PET-OMat-S (machine-learned potential) gives monoclinic NiAg₂Sn₄ [#12] a unit-cell volume of 307.8 Å³ and a number of atoms in the cell of 14.
PET-OMat-S (machine-learned potential) predicts that rhombohedral GeSi₄ [#160] has a unit-cell volume (hexagonal axes, 30 atoms) of 629.5 Å³.
Stillinger-Weber (force field) predicts that CdZnSeTe [Cc] has a unit-cell volume (16 atoms) of 447.8 Å³.
revTPSS gives L12 Ni₃Sn a unit-cell volume of 49.39 Å³ and a number of atoms in the cell of 4.
r2SCANh predicts that chalcopyrite AgGaSe₂ has a unit-cell volume of 396.8 Å³ and a number of atoms in the cell of 16.
PET-OMat-S+D3(BJ) (machine-learned potential) predicts that triclinic Ag₂HgGeTeSSe₂ [#1] has a unit-cell volume of 210.2 Å³, a number of formula units Z of 1 and a volume per atom of 26.27 Å³.
LDA gives tetragonal CdZn₄Te₅ [#119] a unit-cell volume of 564.5 Å³ and a number of atoms in the cell of 20.
PET-OMat-S (machine-learned potential) gives monoclinic Fe₂Pt₆CuAg [#8] a unit-cell volume (20 atoms) of 297.8 Å³ and a volume per atom of 14.89 Å³.
r2SCAN+D3(BJ) predicts that H2P2ZrO6 [P-3m1] has a unit-cell volume of 136.9 Å³ and a number of formula units Z of 1.
PBEsol predicts that rhombohedral TiBiFe₂O₆ [#146] (remark: not the ground state) has a unit-cell volume (hexagonal axes) of 344.0 Å³, a number of formula units Z of 3 and a volume per atom of 11.47 Å³.
r2SCAN predicts that NbRhPd2 [I4/mmm] has a unit-cell volume (Z = 2) of 120.2 Å³.
PBE0 gives trigonal KLiPbF₆ [#163] a unit-cell volume of 301.1 Å³ and a number of formula units Z of 2.
r2SCAN predicts that orthorhombic Fe₃Co₅ [#69] has a unit-cell volume of 361.3 Å³ and a number of atoms in the cell of 32.
r2SCAN gives cubic Co₃Rh [#221] a unit-cell volume of 47.56 Å³, a number of atoms in the cell of 4 and a volume per atom of 11.89 Å³.
HSE06 gives Mg4SnTe5 [Immm] a unit-cell volume (20 atoms) of 548.2 Å³.
PET-OMAD-S (machine-learned potential) gives rhombohedral Ti₂CuAl₂ [#160] a unit-cell volume (hexagonal axes, Z = 3) of 230.6 Å³ and a volume per atom of 15.37 Å³.